First-principles data

According to DFT-r2SCAN, Ti8Ga4C3N in P-3m1 has an energy above the hull (EAH) of 1 meV/atom, an E_coh per atom of 5.75 eV/atom, a density of states at the Fermi level of 0.35 per eV per atom, a bare electronic specific heat coefficient γ of 13.3 mJ/(mol K²) and a crystallographic density Dx of 5.50 g/cm3. At the r2SCAN+rVV10 level, SrBaSb₂As₂ in Pm, monoclinic shows an energy above the hull (EAH) of 7 meV/atom, an E_coh per atom of 3.57 eV/atom, a density of states at the Fermi level of 0.29 per eV per atom, a bare electronic specific heat coefficient γ of 4.02 mJ/(mol K²), a crystallographic density Dx of 5.63 g/cm3 and an E_form (SOC) of -0.924 eV/atom. According to DFT-r2SCAN, intermetallic HfNbRu₂ in P4/mmm, tetragonal has an energy above the hull (EAH) of 54 meV/atom, an E_coh per atom of 6.88 eV/atom, a density of states at the Fermi level of 0.78 per eV per atom, a bare electronic specific heat coefficient γ of 7.36 mJ/(mol K²), a crystallographic density Dx of 12.08 g/cm3 and an E_form (SOC) of -0.538 eV/atom. At the DFT-r2SCAN level, AgRuP₂O₈ in C2/m, monoclinic shows an energy above the hull (EAH) of 11 meV/atom, an E_coh per atom of 4.90 eV/atom, a density of states at the Fermi level of 0.10 per eV per atom, a bare electronic specific heat coefficient γ of 2.9 mJ/(mol K²) and a crystallographic density Dx of 4.40 g/cm3. According to DFT-r2SCAN, Mg₃Rh₃Ga₂B (magnesium rhodium gallium boride) in P-62m, hexagonal has an energy above the hull (EAH) of 66 meV/atom, an E_coh per atom of 4.22 eV/atom, a density of states at the Fermi level of 0.30 per eV per atom, a bare electronic specific heat coefficient γ of 6.39 mJ/(mol K²) and a crystallographic density Dx of 6.97 g/cm3. According to DFT-r2SCAN, intermetallic La₃In in I4/mmm, tetragonal has an energy above the hull (EAH) of 25 meV/atom, an E_coh per atom of 3.91 eV/atom, a density of states at the Fermi level of 1.29 per eV per atom, a bare electronic specific heat coefficient γ of 12.16 mJ/(mol K²) and a crystallographic density Dx of 6.78 g/cm3. At the DFT-r2SCAN level, intermetallic ScTaNi₂Pt₄ in Pmm2, orthorhombic shows an energy above the hull (EAH) of 56 meV/atom, an E_coh per atom of 6.27 eV/atom, a density of states at the Fermi level of 0.54 per eV per atom, a bare electronic specific heat coefficient γ of 10.16 mJ/(mol K²), a crystallographic density Dx of 15.85 g/cm3 and an E_form (SOC) of -0.759 eV/atom. At the DFT-r2SCAN level, GdAg6O8Cl in Fm-3m shows an energy above the hull (EAH) of 0.0 meV/atom, an E_coh per atom of 3.62 eV/atom, a density of states at the Fermi level of 0.60 per eV per atom, a bare electronic specific heat coefficient γ of 22.6 mJ/(mol K²) and a crystallographic density Dx of 6.57 g/cm3.